DFT results

| Formula | Symmetry | Case | Theory | Remark | Result |
|---|---|---|---|---|---|
| KCuZrS3 | Cmcm | - | DFT-r2SCAN | - | K phonon band center 107 cm-1; Cu phonon band center 130 cm-1; Zr phonon band center 146 cm-1; S phonon band center 247 cm-1 |
| Ba2Ca8Mg | P4/mmm | - | DFT-r2SCAN | - | nearest-neighbour bond length d(Ca–Mg) 3.49 Å; Ca–Ca nearest-neighbor distance 3.76 Å; nearest-neighbour bond length d(Ba–Ca) 3.96 Å |
| Cr3RuRh2 | P4/mmm | - | DFT-r2SCAN | - | asymptotic Curie temperature -839 K |
| V4O7F5 | P1 | at 600 K | r2SCAN+U | - | median mean free path of heat carriers 2.3 nm; median group velocity of heat-carrying phonons 3.0 km s⁻¹; median lifetime of heat-carrying phonons 0.86 ps |
| HfMoSn | I4mm | - | DFT-r2SCAN | - | shear modulus G 86.2 GPa; elastic modulus 218 GPa; ν 0.27; density ρ 11.3 g/cm³; incompressibility K 156 GPa; Ranganathan–Ostoja-Starzewski anisotropy index 0.08 |
| beta-GeSe2 | - | Al_Ge center, Wyck. 4e, frac. coords [0.33, 0.69, 0.23] | DD-RSH-CAM | - | (+1/−1) thermodynamic transition level above the valence band edge 0.84 eV; (+1/−1) thermodynamic transition level below the conduction band edge 2.41 eV |
| non-crystalline LaAlON (21.9 at.% La, 20.2 at.% Al, 47.5 at.% O and 10.4 at.% N) | - | - | r2SCAN+rVV10 | a learned potential made the glass; this method failed its lab check; its conductivities tend to be low | AF thermal conductivity at 300 K 0.743 W/m·K; coefficient of thermal diffusivity at 300 K 0.356 mm²/s |
| Fm-3m Pt(111) on Fd-3m Si(111) | - | - | r2SCAN+rVV10 | this method failed a lab check: work of separation | work of interfacial separation 3.99 J/m^2 |
| Sb6S4Se2Te3 | Cm | 2D slab, 2 ML | PET-MAD-S 1.6+D3(BJ) (machine-learned potential) | - | cleavage energy 0.32 J/m^2 |
| Rb2BiPaO6 | Fm-3m | - | DFT-HSE06 | - | theoretical band gap 2.84 eV |
| KLaPdO3 | C2/m | - | DFT-r2SCAN | without LO-TO splitting | highest optical phonon frequency at Γ 607 cm-1 |
| MgSnSi2O6 | R-3 | R3 chemical order, 75% hetero-pairs | rev-vdW-DF2 | - | mean atomic volume 12.6 Å³/atom |
| SrCaZrPbO6 | R3 | under uniaxial strain of -1.6% in the [1-100] direction | GW (G0W0@PBEsol) | - | theoretical band gap 3.69 eV |
| Cd3Zn2TeS4 | Imm2 | - | r2SCAN+rVV10 | - | density ρ 5.01 g/cm³; energy above the convex hull of competing phases 53 meV/atom; E_coh 2.97 eV atom⁻¹ |
| KBiGeS4 | P2_1/c | at a temperature of 300 K | r2SCAN+rVV10 | - | 3rd-order/2nd-order force ratio in percent for thermal displacements with classical statistics 19; four-phonon percentage of the total scattering rate of heat-carrying phonons 15; percentage of lattice thermal conductivity from wave-like tunnelling 41 |
| Ni4Zn3Al | P4/mmm | - | DFT-r2SCAN | - | mean atoms-in-molecules (AIM) basin volume for Ni 13.5 Å^3; mean atoms-in-molecules (AIM) basin volume for Zn 11.3 Å^3; mean atoms-in-molecules (AIM) basin volume for Al 5.3 Å^3 |
| RbFe(SeO4)2 | P321 | - | r2SCAN+U | has imaginary modes; without LO-TO splitting | highest optical phonon frequency at Γ 970 cm-1 |
| Zr8Co2NiPt | P422 | - | DFT-r2SCAN | - | density ρ 8.119 g/cm³; mean distance to the closest neighbouring atom 2.715 Å; cell length a 6.446 Å; c-axis lattice parameter 5.422 Å; average Pt-site bond length (10 nearest neighbors) 2.784 Å |
| MnSnF4 | C2/c | - | r2SCAN+U shifted to the HSE06 gap | - | long-wavelength refractive index 1.76; high-frequency dielectric constant 3.08; n at 589 nm 1.80; Δn(λ → ∞) 0.014; birefringence at 589 nm 0.015; Abbe number Vd 26 |
| CuPu3S6 | Cmc2_1 | - | DFT-r2SCAN | - | maximum ρλ over the transport axes 360 ×10⁻¹⁶ Ω m²; current spin polarisation P 100 % |
| Sn2Ge3SeTe4 | R3m | -2.4% equibiaxial strain in (11-20), other strain components zero | TM | doubtful: the gap is so narrow that the bands may be crossed or inverted | theoretical band gap 0.09 eV |
| SiTe2(10-10) [P-3m1]/ZnSiAs2(110) [I-42d] | - | - | r2SCAN+rVV10 | - | shortest distance across the interface 2.36 Å; interfacial dipole energy -0.21 eV |
| Ga2TaAsO8 | Cmmm | - | DFT-PBEsol | - | min. optical phonon freq. at Γ (imag. as negative) -76.29 cm-1 |
| YHf2C3 | P-3m1 | - | PET-OMat-S (machine-learned potential) | - | incompressibility 188 GPa |
| Ba2LaNbO6 | C2/m | under uniaxial strain of -2% in the [100] direction | DFT-PBEsol | - | energy relative to the unstrained structure 3.145 meV/atom; uniaxial tensile stress (negative in compression) -3.198 GPa |
| V4O5F7 | P2_1 | - | r2SCAN+U shifted to the HSE06 gap | - | long-wavelength refractive index 2.00; high-frequency dielectric constant 3.99; n at 589 nm 2.11; Δn(λ → ∞) 0.291; birefringence at 589 nm 0.324; Abbe number Vd 8.8 |
| Rb3Mn2Br4Cl3 | Immm | - | r2SCAN+U+rVV10 | - | hole mass parallel to the c-axis 2.8 m₀; m*h,b 3.0 m₀; hole eff. mass (a direction) 11 m₀ |
| Cu2MgGeTe4 | I-42m | - | DFT-HSE06 | - | theoretical smallest direct gap 0.92 eV |
| Ti4CrN4 | I4/m | +3.6% equibiaxial strain in (001) | DFT-r2SCAN | - | cell length a 6.829 Å; c-axis lattice parameter 4.162 Å; density ρ 5.125 g/cm³; mean distance to the closest neighbouring atom 2.031 Å; d_min(Ti–first shell) 2.018 Å; first-shell Ti bond distance (max.) 2.275 Å |
| CaZn3O4 | Cm | V_O center, 2a (0.31, 0, 0.29), allowed μi giving the lowest defect ΔHf | r2SCAN with HSE06 band edges | further charges may be stable | formation energy for EF in the middle of the band gap -0.91 eV |
| CaAg2CrF8 | P2/m | - | r2SCAN+U | - | electric field gradient Vzz at Cr -0.77 ×10²¹ V/m²; asymmetry parameter η of the Cr EFG tensor 0.94; magnitude of the Cr quadrupole coupling constant 2.77 MHz; highest pure quadrupole resonance frequency of chromium 1.58 MHz |
| AuCuGa2Te3Se | Cm | - | PET-MAD-S 1.6+D3(BJ) (machine-learned potential) | - | mean atomic volume 26.8 Å³/atom |